Calculated properties

r²SCAN+rVV10 fit to orders, Monte Carlo gives spinel CdCr2Se4 (Fd-3m) a Curie temperature by the fit to orders of 164 K. Measurements on CdCr2Se4 (Fd-3m) find a Curie temperature of 129 K.